First-principles data

[HSE06] orthorhombic KCaClBr2 [No. 63]: unit cell volume = 628.2 Å³, number of atoms in the cell = 20, volume per atom = 31.41 Å³
[PBEsol] orthorhombic Ba2Y2TeSe3H2 [No. 69]: unit cell volume = 1070 Å³, number of formula units Z = 4
[PBE+D4] trigonal Al2PSb [No. 156]: unit cell volume = 97.72 Å³, number of formula units Z = 1
[PBE] Tb5Ni2Bi [I4/mcm]: unit cell volume = 809.3 Å³, number of formula units Z = 4, volume per atom = 25.29 Å³
[MACE-MPA-0 (machine-learned potential)] monoclinic Ti4CN3 [No. 13]: unit cell volume (Z = 2) = 154.2 Å³
[PBEsol] orthorhombic strontium calcium hafnium oxide SrCa5HfO8 [No. 71]: unit cell volume = 441.4 Å³, number of atoms in the cell = 30
[r2SCAN+rVV10] EuZn2P2 [P-3m1]: unit cell volume = 96.95 Å³, number of atoms in the cell = 5
[PBE] monoclinic RbPO3 [No. 4]: unit cell volume = 196.4 Å³, number of formula units Z = 2
[SevenNet-l3i5 (machine-learned potential)] orthorhombic titanium molybdenum silicide TiMoSi2 [No. 31]: unit cell volume = 116.5 Å³, number of formula units Z = 2
[SCAN] hexagonal Y-Sc compound YSc [No. 187]: unit cell volume (Z = 1) = 57.87 Å³
[HSE06] orthorhombic Sr2MnIF5 [No. 71]: unit cell volume = 321.3 Å³, number of atoms in the cell = 18
[SCAN] D03 Fe3Ga (remark: doubtful): unit cell volume (Z = 4) = 191.3 Å³
[r2SCAN] rhombohedral cesium tin bromide CsSnBr3 [No. 167]: unit cell volume (hexagonal axes, 30 atoms) = 1179 Å³, volume per atom = 39.30 Å³
[HSEsol] PrAs [Fm-3m]: unit cell volume = 218.6 Å³, number of formula units Z = 4
[r2SCAN] hexagonal yttrium germanide YGe2 [No. 191]: unit cell volume = 64.79 Å³, number of atoms in the cell = 3
[WC] tetragonal tin oxide SnO2 [No. 137]: unit cell volume (6 atoms) = 69.80 Å³